First-principles data

formula  space group  theory  result
SnGeSe2  P21/m  r2SCAN+rVV10  number of 4p electrons per selenium atom in filled states 4.4; band center ε_4p − E_VBM of occupied Se states -3.08 eV
hexagonal Laves phase MoBe₂  -  r2SCAN  number of 4d electrons per molybdenum atom in filled states 5.1; occupied Mo 4d band center relative to the Fermi level -2.37 eV
CsKMoF₆  P3̄1c  r2SCAN+U  number of 5p electrons per cesium atom in filled states 6.0; band center ε_5p − E_VBM of occupied Cs states -6.85 eV; number of 3p electrons per potassium atom in filled states 6.0; band center ε_3p − E_VBM of occupied K states -12.09 eV; number of 4d electrons per molybdenum atom in filled states 3.4; band center ε_4d − E_VBM of occupied Mo states -3.79 eV
BaMg₃₀FeO₃₂  P4/mmm  r2SCAN+U  number of 5p electrons per barium atom in filled states 5.6; band center ε_5p − E_VBM of occupied Ba states -10.97 eV; number of 3d electrons per iron atom in filled states 6.2; band center ε_3d − E_VBM of occupied Fe states -3.05 eV; number of 2p electrons per oxygen atom in filled states 5.5; band center ε_2p − E_VBM of occupied O states -3.94 eV
Ba₂Au₄ZnSi₃  P4̄m2  r2SCAN  number of 3p electrons per silicon atom in filled states 3.4; occupied Si 3p band center relative to the Fermi level -3.05 eV
CdSnSbAs  Cc  r2SCAN+rVV10  number of 4d electrons per cadmium atom in filled states 10; occupied Cd 4d band center relative to the Fermi level -8.75 eV; number of 5s electrons per tin atom in filled states 1.4; occupied Sn 5s band center relative to the Fermi level -8.04 eV; number of 5p electrons per tin atom in filled states 2.3; number of 5s electrons per antimony atom in filled states 1.7
Y2Ru2Zn15  R-3m  r2SCAN  number of 4d electrons per yttrium atom in filled states 2.8; occupied Y 4d band center relative to the Fermi level -2.11 eV; number of 4d electrons per ruthenium atom in filled states 7.8; occupied Ru 4d band center relative to the Fermi level -2.10 eV; number of 3d electrons per zinc atom in filled states 10; occupied Zn 3d band center relative to the Fermi level -7.66 eV
YAuGeTe₃  Cmcm  r2SCAN+rVV10  number of 4d electrons per yttrium atom in filled states 2.0; number of 5d electrons per gold atom in filled states 9.6; occupied Au 5d band center relative to the Fermi level -5.23 eV; number of 4s electrons per germanium atom in filled states 1.9; occupied Ge 4s band center relative to the Fermi level -7.76 eV; number of 4p electrons per germanium atom in filled states 2.1
NaZn13-type LaCu₁₃  -  r2SCAN  number of 5d electrons per lanthanum atom in filled states 2.3; occupied La 5d band center relative to the Fermi level -2.81 eV; number of 4f electrons per lanthanum atom in filled states 0.2; occupied La 4f band center relative to the Fermi level -2.10 eV; number of 3d electrons per copper atom in filled states 9.8; occupied Cu 3d band center relative to the Fermi level -3.13 eV
CaNb₂F₁₂  C2  r2SCAN+rVV10  number of 4d electrons per niobium atom in filled states 2.2; band center ε_4d − E_VBM of occupied Nb states -2.76 eV; number of 2p electrons per fluorine atom in filled states 5.5; band center ε_2p − E_VBM of occupied F states -1.20 eV
Mg₁₆Al₁₂Sn  Cm  r2SCAN  number of 3p electrons per aluminum atom in filled states 3.0; occupied Al 3p band center relative to the Fermi level -3.31 eV; number of 5s electrons per tin atom in filled states 1.6; occupied Sn 5s band center relative to the Fermi level -7.35 eV; number of 5p electrons per tin atom in filled states 3.3; occupied Sn 5p band center relative to the Fermi level -3.45 eV
Li2Sc2IrPdSn2  P-4m2  r2SCAN  number of 3d electrons per scandium atom in filled states 1.9; occupied Sc 3d band center relative to the Fermi level -1.84 eV; number of 5d electrons per iridium atom in filled states 8.2; occupied Ir 5d band center relative to the Fermi level -2.49 eV; number of 4d electrons per palladium atom in filled states 9.3; occupied Pd 4d band center relative to the Fermi level -3.44 eV